According to evGW0 from r²SCAN, zinc-blende BeS (F-43m, No. 216) has a least direct gap by evGW0 of 7.86 eV.
At the evGW0 from r²SCAN level, YAlO3 (Pnma, No. 62) shows a least direct gap by evGW0 of 8.67 eV.
According to evGW0 from r²SCAN, alpha-quartz-type GaAsO4 (P3121) has a least direct gap by evGW0 of 7.16 eV.